Task: estimate the r2SCAN meta-GGA result for CaZn2CoTe4 (space group Pmn2_1).
Answer: volume of the conventional unit cell (Z = 4) 933.8 Å³

Task: estimate the HSE06 hybrid DFT result for K2WO4 (space group C2/m).
Answer: unit-cell volume 527.2 Å³ and number of formula units Z 4

Q: What does DFT-LDA give for FeO (space group I-4m2)?
A: The unit cell volume is 40.79 Å³ and the number of atoms in the cell is 4.

Task: estimate the r²SCAN+rVV10 result for KTl2MnCl5 (space group P4/mmm).
Answer: cell volume (Z = 1) 259.6 Å³

Q: What does r2SCAN meta-GGA give for Bi6TeO12 (space group R-3)?
A: The unit cell volume (hexagonal axes) is 892.1 Å³, the number of atoms in the cell is 57 and the volume per atom is 15.65 Å³.

Task: estimate the HSE06 hybrid DFT result for Re5Ga (space group Cmmm).
Answer: unit cell volume 174.4 Å³ and number of atoms in the cell 12

Task: estimate the r2SCAN meta-GGA result for Mn2NiAl3 (space group P4/mmm).
Answer: unit-cell volume (6 atoms) 77.37 Å³

Q: What does LAK give for Hf2O (space group P-3m1)?
A: The conventional cell volume (3 atoms) is 47.02 Å³.